When CrB$_{4}$ (chromium tetraboride) (space group Immm) is calculated with AM05, the volume of the unit cell (Z = 2) is 72.50 Å³ and the volume per atom is 7.250 Å³.
When KMgAs (space group P4/nmm) is calculated with DFT (r2SCAN), the volume of the unit cell is 160.3 Å³ and the number of formula units Z is 2.
We ran DFT (r2SCAN) on RhPtGa$_{3}$ (space group P3m1) and found that its volume of the unit cell is 79.15 Å³ and its number of atoms in the cell is 5.
When LiCaC$_{2}$N (space group Pnma) is calculated with r²SCAN+rVV10, the volume of the unit cell is 251.0 Å³ and the number of atoms in the cell is 20.
We ran DFT (r2SCAN) on AlPO$_{4}$ (aluminium phosphate) (space group P$\bar{4}$2m) and found that its volume of the unit cell (6 atoms) is 70.98 Å³.
When Cs$_{2}$SnCl$_{3}$Br (space group I4mm) is calculated with DFT-LDA, the volume of the unit cell (14 atoms) is 502.4 Å³ and the volume per atom is 35.88 Å³.
We ran DFT (PBE) on BaCaTi$_{2}$O$_{6}$ (space group P4mm) and found that its volume of the unit cell (10 atoms) is 130.6 Å³.
When Mn$_{3}$Al$_{3}$SiGe$_{2}$ (space group Amm2) is calculated with hybrid DFT (HSE06), the volume of the unit cell is 443.4 Å³ and the number of formula units Z is 4.
When Bi3GeS6 (space group Cmc21) is calculated with r²SCAN+rVV10, the volume of the unit cell is 1001 Å³ and the number of atoms in the cell is 40.
When Cs$_{3}$RbS$_{2}$ (space group P$\bar{4}$m2) is calculated with DFT (r2SCAN), the volume of the unit cell is 263.0 Å³ and the number of formula units Z is 1.
When Cs$_{2}$TiF$_{6}$ (caesium hexafluorotitanate) (space group Fm$\bar{3}$m) is calculated with DFT (r2SCAN), the volume of the unit cell is 737.3 Å³, the number of formula units Z is 4 and the volume per atom is 20.48 Å³.
We ran PET-OMat-S (machine-learned potential) on KMnF$_{3}$ (potassium manganese trifluoride) (space group P2$_{1}$/m) (remark: not the ground state) and found that its volume of the unit cell (20 atoms) is 307.1 Å³.
When AgPtAu (space group C2/c) is calculated with PET-OMat-S (machine-learned potential), the volume of the unit cell is 203.7 Å³ and the number of formula units Z is 4.
We ran OFR2 on V$_{3}$Mn$_{2}$Ru (space group P4/mmm) and found that its volume of the unit cell (Z = 1) is 72.48 Å³.
When Sc$_{8}$IrIn$_{2}$ (space group Immm) is calculated with DFT (r2SCAN), the volume of the unit cell is 495.0 Å³ and the number of formula units Z is 2.
We ran DFT (r2SCAN) on CsKAgF$_{6}$ (space group C2) and found that its volume of the unit cell is 406.6 Å³ and its number of atoms in the cell is 18.
When Hf6ZrTiP2 (space group P4/mmm) is calculated with DFT (r2SCAN), the volume of the unit cell is 223.8 Å³ and the number of atoms in the cell is 10.
When Sr$_{2}$Ir (space group P$\bar{3}$m1) is calculated with optB86b-vdW, the volume of the unit cell (Z = 1) is 109.3 Å³ and the volume per atom is 36.42 Å³.
When ThPtSi (space group P63mc) is calculated with DFT (r2SCAN), the volume of the unit cell is 127.9 Å³ and the number of atoms in the cell is 6.
We ran r²SCAN+rVV10 on BaZn$_{2}$O$_{3}$ (space group Immm) and found that its volume of the unit cell is 157.4 Å³ and its number of atoms in the cell is 12.
We ran DFT (r2SCAN) on ZrNiAsP (space group P4/nmm) and found that its volume of the unit cell is 123.3 Å³, its number of atoms in the cell is 8 and its volume per atom is 15.41 Å³.
When Ti$_{3}$Co$_{3}$SiGe$_{2}$ (space group P$\bar{6}$) is calculated with DFT (PBE), the volume of the unit cell (Z = 1) is 121.7 Å³.
We ran DFT-LDA on CdMnO2 (space group P3m1) (remark: not the ground state) and found that its volume of the unit cell (4 atoms) is 55.05 Å³.
When FeMoPBi (space group Pm) is calculated with vdW-DF-C09, the volume of the unit cell (Z = 2) is 133.1 Å³ and the volume per atom is 16.64 Å³.
When fergusonite YNbO4 (space group C2/c) is calculated with DFT (PBEsol), the volume of the unit cell (24 atoms) is 289.9 Å³ and the volume per atom is 12.08 Å³.
When alpha-BaAl$_{2}$Ge$_{2}$ is calculated with DFT (r2SCAN), the volume of the unit cell (Z = 4) is 482.2 Å³.
We ran DFT (r2SCAN) on Ba$_{2}$CoN$_{2}$ (space group C2/m) and found that its volume of the unit cell (Z = 4) is 408.2 Å³.
When HfSeTe (space group P-3m1) is calculated with optB88-vdW, the volume of the unit cell is 171.6 Å³ and the number of atoms in the cell is 6.
When Heusler VFe$_{2}$Si is calculated with PET-OMat-S (machine-learned potential), the volume of the unit cell is 178.1 Å³ and the number of atoms in the cell is 16.
When Na$_{2}$ScCrO$_{4}$ (space group P2/m) is calculated with DFT (PBEsol), the volume of the unit cell is 86.61 Å³ and the number of formula units Z is 1.
When C15 HfZn$_{2}$ is calculated with r²SCAN+D3, the volume of the unit cell (24 atoms) is 379.9 Å³.
We ran DFT (PBEsol) on Sn$_{3}$Ge$_{3}$N$_{8}$ (space group P$\bar{6}$) and found that its volume of the unit cell is 198.7 Å³ and its number of atoms in the cell is 14.